non-crystalline W55B40Ta5 / DFT (r2SCAN) (remark: a learned potential made the glass) / vibrational entropy at 300 K: 3.04 k_B per atom / zero-point energy: 57.8 meV/atom
tetragonal intermetallic Ti2CoGa3 in P4/mmm / PBEsol+DMFT / electronic heat capacity coefficient γ: 22.140 mJ/(mol K²)
Fe4Al3Si in P4/mmm / PBEsol+DMFT / electronic heat capacity coefficient γ: 34.616 mJ/(mol K²)
hexagonal Ni2HfSb (nickel hafnium antimonide) in P6_3/mmc / DFT (r2SCAN) / isochoric heat capacity (50 K): 32.8 J/(mol K) / isochoric heat capacity (100 K): 68.4 J/(mol K) / isochoric heat capacity (200 K): 90.0 J/(mol K) / isochoric heat capacity (298 K): 95.2 J/(mol K) / isochoric heat capacity (600 K): 98.4 J/(mol K) / isochoric heat capacity (1000 K): 99.2 J/(mol K)
hexagonal tricobalt nitride (Co3N) / DFT (r2SCAN) / heat capacity at constant pressure at 300 K: 86.8 J/(mol K) / specific heat at 300 K: 0.455 J/(g K) / electrons part of heat capacity: 2.0 J/(mol K)
tetragonal intermetallic Ca2PdPt in P4/mmm / DFT (r2SCAN) / energy above hull: 30 meV/atom / cohesive energy: 4.29 eV/atom / states at Fermi level: 0.23 per eV per atom / unenhanced Sommerfeld coefficient: 2.20 mJ/(mol K²) / density: 7.52 g/cm³ / formation energy with spin-orbit coupling: -0.771 eV/atom
hexagonal intermetallic Pd5Pt in P-6m2 / DFT (r2SCAN) / energy above hull: 44 meV/atom / cohesive energy: 4.34 eV/atom / states at Fermi level: 1.43 per eV per atom / unenhanced Sommerfeld coefficient: 20.22 mJ/(mol K²) / density: 13.34 g/cm³ / formation energy with spin-orbit coupling: 0.023 eV/atom
orthorhombic SiO2 (silicon dioxide) in C222_1 / DFT (r2SCAN) / lowest optical phonon at the zone centre (negative if imaginary): 52.48 cm⁻¹ / mean linear thermal expansion coefficient at 300 K: 22.37 10⁻⁶/K / mean Grüneisen parameter at 300 K: 0.755 / heat capacity at constant pressure at 300 K: 45.09 J/(mol K) / entropy at 298.15 K: 46.86 J/(mol K); vs experiment: SiO2 (amorphous, fused silica): linear thermal expansion coefficient 0.55 10⁻⁶/K (mean); SiO2 (amorphous, vitreous silica): heat capacity 44.4 J/(mol K) (300 K); SiO2 (phase not stated): standard entropy 41.5 J/(mol K) (298 K); SiO2 (α, hexagonal, P3121): Grüneisen parameter 0.7 (high-temperature value, thermal expansion)
trigonal Sc3ZrC2Sb2 in P3m1 / DFT (r2SCAN) / energy above hull: 96 meV/atom / cohesive energy: 5.64 eV/atom / states at Fermi level: 0.52 per eV per atom / unenhanced Sommerfeld coefficient: 9.92 mJ/(mol K²) / density: 5.70 g/cm³ / formation energy with spin-orbit coupling: -0.874 eV/atom
hexagonal intermetallic La3RhSn5 in P-62m / DFT (r2SCAN) / energy above hull: 70 meV/atom / cohesive energy: 4.50 eV/atom / states at Fermi level: 0.73 per eV per atom / unenhanced Sommerfeld coefficient: 15.57 mJ/(mol K²) / density: 7.47 g/cm³ / formation energy with spin-orbit coupling: -0.771 eV/atom
tetragonal intermetallic V4Ru5Cu in P4/mmm / DFT (r2SCAN) / energy above hull: 33 meV/atom / cohesive energy: 5.67 eV/atom / states at Fermi level: 0.64 per eV per atom / unenhanced Sommerfeld coefficient: 15.1 mJ/(mol K²) / density: 9.70 g/cm³
orthorhombic NaUTiS4 (sodium uranium titanium sulfide) in Imma / DFT (r2SCAN) / energy above hull: 64 meV/atom / cohesive energy: 4.95 eV/atom / states at Fermi level: 0.46 per eV per atom / unenhanced Sommerfeld coefficient: 7.63 mJ/(mol K²) / density: 4.42 g/cm³ / formation energy with spin-orbit coupling: -1.655 eV/atom
tetragonal Ba2RhSbN in P4/mmm / r2SCAN+rVV10 / energy above hull: 99 meV/atom / cohesive energy: 4.38 eV/atom / states at Fermi level: 0.38 per eV per atom / unenhanced Sommerfeld coefficient: 4.50 mJ/(mol K²) / density: 6.30 g/cm³ / formation energy with spin-orbit coupling: -0.811 eV/atom
rutile VO2 in P42/mnm / PBEsol+DMFT / electronic heat capacity coefficient γ: 21.414 mJ/(mol K²)
monoclinic intermetallic ZrTi2Nb6 in C2/m / DFT (r2SCAN) / energy above hull: 55 meV/atom / cohesive energy: 5.91 eV/atom / states at Fermi level: 1.51 per eV per atom / unenhanced Sommerfeld coefficient: 32.04 mJ/(mol K²) / density: 7.49 g/cm³
hexagonal Hf3Zr3IrSb2 (hafnium zirconium iridium antimonide) in P-62m / DFT (r2SCAN) / energy above hull: 0.0 meV/atom / cohesive energy: 6.15 eV/atom / states at Fermi level: 0.60 per eV per atom / unenhanced Sommerfeld coefficient: 12.69 mJ/(mol K²) / density: 10.68 g/cm³ / formation energy with spin-orbit coupling: -0.776 eV/atom